Calculated properties

Pb8ZnB6O18 (space group R-3, no. 148), temperature: 300 K by DFT-r2SCAN → median free path (heat carriers) 5.6 nm, median speed (heat carriers) 1.3 km/s, median lifetime (heat carriers) 4.5 ps
La-Au compound La5Au (space group Cm, no. 8) by DFT-r2SCAN → net magnetic moment 0.03 μB per atom
zirconium palladium nickel silicide ZrPd2NiSi4 (space group Pm, no. 6), +0.75% biaxial strain parallel to (100) by DFT-PBEsol → volume 14.6 Å³ per atom
Ag2In2SiSe6 (space group Cc), holes by r²SCAN+SOC (remark: The undoped crystal's own electrons and holes change the coefficient by 10 μV/K or more up to 10¹⁸ per cm³ at 900 K, and the second set's often at heavier doping and lower temperature too. Those values hang on the gap, and on giving electrons and holes the same relaxation time. r2SCAN usually makes a gap too narrow. HSE06 gives these bands a gap of 1.41 eV) → Seebeck coefficient at 300 K (doping 1e+18 per cm³) 506 μV/K, Seebeck coefficient at 300 K (doping 1e+19 per cm³) 312 μV/K, Seebeck coefficient at 300 K (doping 1e+20 per cm³) 145 μV/K, Seebeck coefficient at 300 K (doping 1e+21 per cm³) 69 μV/K
MgTi2CSn (space group P4/mmm, no. 123) by HISS → density of states within about 0.4 eV of the Fermi level 0.435 states/eV per atom, highest zone-centre vibration of the computed cell 658.3 cm⁻¹
VMnRu2 (space group P4/mmm) by r²SCAN+SOC → magnetic anisotropy constant -1.29 MJ/m³, magnetic anisotropy energy -0.44 meV per magnetic atom
La-Pd-Cu compound La2PdCu (space group Amm2, no. 38) by DFT-r2SCAN → bulk modulus 58 GPa
gallium niobium fluoride GaNbF6 (space group R-3, no. 148) by r²SCAN+SOC → valence spin splitting 0.00 meV, valence spin splitting coefficient α 0.00 eV Å, conduction spin splitting 0.00 meV, conduction spin splitting coefficient α 0.00 eV Å
calcium cobalt carbide Ca4Co3C5 (space group P-1, no. 2) by DFT-r2SCAN → net magnetic moment 0.00 μB per atom
VN (space group P63/mmc), (10-13) surface by DFT-r2SCAN → work function 3.93 eV [measured: VN (Fm-3m): work function = 3.56 eV]
Ti-Au compound TiAu4 (space group I4/m, no. 87), +0.8% biaxial strain parallel to (110) by DFT-PBEsol → lowest optical phonon at the zone centre (negative if imaginary) 71.45 cm⁻¹
Mg-Y-Ni compound MgY2Ni9 (space group R3m, no. 160), -1.5% biaxial strain parallel to (10-10) by DFT-HSE06 → calculated band gap 0.00 eV
zinc metavanadate (ZnV2O6) (space group P-1, no. 2), temperature: 600 K by DFT-r2SCAN → cubic forces at classical thermal displacements percent of harmonic 21, four phonon percent of heat carrying phonons scattering 16, tunnelling percent of conductivity 41
TiNb2V2O6 (space group Cmcm) by r²SCAN+U → bulk modulus 197 GPa
Ag2GeTe2S (space group Cmc21, no. 36) by HSE06+SOC → undoped carriers of each sign (600 K) 7.1e+16 per cm³, undoped carriers of each sign (900 K) 1.4e+18 per cm³
HfInSbO6 (space group P-31c, no. 163) by DFT-r2SCAN → shear modulus 78.3 GPa, Young's modulus 203 GPa, Poisson ratio 0.30, density 7.62 g/cm³, hydrostatic bulk modulus 162 GPa, universal anisotropy index 0.25